Calculated properties

| formula | symmetry | system | functional | remark | result |
|---|---|---|---|---|---|
| tetragonal BaMg2Pb2 | P4/nmm, No. 129 | - | HSE06 with spin–orbit coupling | - | undoped Seebeck coefficient (600 K) -38 μV/K; undoped Seebeck coefficient (900 K) -45 μV/K |
| Y4Pd3Si | Pmm2 | - | r²SCAN | - | interband ε2 (3 eV) 9.5; interband ε2 (5 eV) 6.6 |
| tetragonal SrAu2ZnSn | I-4m2, No. 119 | - | r²SCAN | metallic, and in good metals electrons carry most of the heat | electronic thermal conductivity by Wiedemann Franz at 300 K 24 W/(m K); bulk over shear modulus 3.80; longitudinal sound speed 3.20 km/s; transverse sound speed 1.41 km/s; mean sound speed 1.59 km/s; Debye temperature 166 K; minimum lattice thermal conductivity 0.41 W/(m K) |
| orthorhombic C6H8MnN10O2 | Aea2, No. 41 | - | r2SCAN with spin–orbit coupling | - | magnetic anisotropy constant 0.011 MJ/m³; magnetic anisotropy energy 0.017 meV per magnetic atom |
| tetragonal Ac2HfN2O2 | I4/mmm, No. 139 | - | mBEEF | - | median energy of the optical transitions 7.191 eV |
| (11-20) trigonal In2Ga2PSb3 surface | P3m1, No. 156 | 10.8 Å film | r2SCAN+D3(BJ)-ATM | - | surface energy 0.52 J/m2 |
| orthorhombic CrUO4 | Pbcn, No. 60 | - | r2SCAN+U | - | elastic constant (C11) 254 GPa; elastic constant (C12) 163 GPa; elastic constant (C13) 149 GPa; elastic constant (C22) 308 GPa; elastic constant (C23) 149 GPa; elastic constant (C33) 272 GPa |
| monoclinic RbNaBeBr4 | P2_1/m, No. 11 | - | r2SCAN+rVV10 | - | electrons per atom (filled shells, Rb 4p) 6.0; band centre from the valence band top (filled shells, Rb 4p) -9.33 eV; electrons per atom (filled shells, Br 4p) 5.5; band centre from the valence band top (filled shells, Br 4p) -1.37 eV |